Calculated properties

According to LDA, ZrTeBrI (space group R3m) has an average electron effective mass of 0.67 m₀.

According to r²SCAN, Zr3O3N2 (space group Cmc21) has an average electron effective mass of 1.40 m₀.

According to r²SCAN+U, Li$_2$CrTc$_3$O$_8$ (space group R3m) has an average electron effective mass of 3.80 m₀.

According to r²SCAN+D3(BJ), ordered Ga$_{0.2}$Al$_{0.8}$Sb$_{0.4}$As$_{0.6}$ (space group I$\bar{4}$m2) has an average electron effective mass of 0.21 m₀.

According to PBEsol+D3(BJ), KLiGeF$_6$ (space group P312) has an average electron effective mass of 0.82 m₀.

According to r²SCAN+rVV10, Cl8IrLi2Na (space group #2) has an average electron effective mass of 13.00 m₀.

At the r²SCAN level, ordered KTaSe$_{0.5}$S$_{1.5}$ (space group P3m1) shows an average electron effective mass of 0.77 m₀.

According to r²SCAN+rVV10, In7GaP8 (space group F-43m) has an average electron effective mass of 0.10 m₀.

At the r²SCAN level, Na$_3$Ga(PO$_4$)$_2$ (space group P$\bar{1}$) shows an average electron effective mass of 0.53 m₀.

At the TASK level, SrMgO4 (space group C2) shows an average electron effective mass of 2.02 m₀.

According to r²SCAN+D3(BJ)-ATM, MgZn$_2$SSe$_2$ (space group Cm) has an average electron effective mass of 0.18 m₀.

At the PBEsol level, SrAg$_2$S$_2$ (space group P$\bar{3}$m1) shows an average electron effective mass of 0.14 m₀.